DFT results

compound & symmetry & system & theory & λ$_{ep}$ & electron mean free path at 300 K [nm] \\
\hline
Mo$_2$RuNi & Cmmm & - & DFT-r2SCAN & 0.468 & 6.885 \\
Nb$_6$IrAl & Pm$\bar{3}$ & on the lattice of W6IrAl & DFT-PBEsol & 0.735 & 2.550 \\
Ag3PdCu2Sn2 & Amm2 & - & DFT-r2SCAN & 0.594 & 6.674 \\
Y$_2$PdCuAl$_4$ & Amm2 & - & DFT-r2SCAN & 0.212 & 11.61 \\